Ni₈La₃Ca [#160] was studied in DFT-r2SCAN, where its real part of the dielectric function at 633 nm equals -0.14 and its imaginary part of the dielectric function at 633 nm equals 21.
Within r2SCAN+rVV10, Y₈AsTe₃S₃ [#166] is found to have a real part of the dielectric function at 633 nm of 0.18 and an imaginary part of the dielectric function at 633 nm of 11.
Within DFT-r2SCAN, Zn₅Sc₄La [#123] is found to have a real part of the dielectric function at 633 nm of 0.84 and an imaginary part of the dielectric function at 633 nm of 18.
Within DFT-r2SCAN, AgCu₃Pd₃ [#176] is found to have a real part of the dielectric function at 633 nm of -7.9 and an imaginary part of the dielectric function at 633 nm of 19.
Within DFT-r2SCAN, AlLu [#57] is found to have a real part of the dielectric function at 633 nm of -4.4 and an imaginary part of the dielectric function at 633 nm of 20.
Within DFT-r2SCAN, Mg8Pt2In [C2/m] is found to have a real part of the dielectric function at 633 nm of -21 and an imaginary part of the dielectric function at 633 nm of 18.
Zn₂Rh₅Cr [#139] was studied in DFT-r2SCAN, where its real part of the dielectric function at 633 nm equals -13 and its imaginary part of the dielectric function at 633 nm equals 37.
InRhTiMg [#99] was studied in DFT-r2SCAN, where its real part of the dielectric function at 633 nm equals 6.4 and its imaginary part of the dielectric function at 633 nm equals 20.
TiHf₃Sb₂P₂ [#156] was studied in DFT-r2SCAN, where its real part of the dielectric function at 633 nm equals 4.6 and its imaginary part of the dielectric function at 633 nm equals 15.
Within DFT-r2SCAN, LaPtAlN [P4/nmm] is found to have a real part of the dielectric function at 633 nm of 1.6 and an imaginary part of the dielectric function at 633 nm of 4.7.
Zn₂Rh [#70] was studied in DFT-r2SCAN, where its real part of the dielectric function at 633 nm equals 0.48 and its imaginary part of the dielectric function at 633 nm equals 22.
Within DFT-r2SCAN, SnRh₄ZrMg₂ [#123] is found to have a real part of the dielectric function at 633 nm of 4.8 and an imaginary part of the dielectric function at 633 nm of 21.